DFT results

| Formula | Theory | Fröhlich coupling constant for electrons | Large-polaron binding energy Ep (electrons) [meV] | Fröhlich polaron mass for electrons [m_e] | Hole Fröhlich coupling constant α | Large hole polaron binding energy [meV] | Clamped-ion dielectric constant ε∞ for polaron modeling |
|---|---|---|---|---|---|---|---|
| zircon-type ZrSiO₄ | r2SCAN meta-GGA | 4.78 | 420.7 | 16.734 | 3.92 | 341.0 | 3.88 |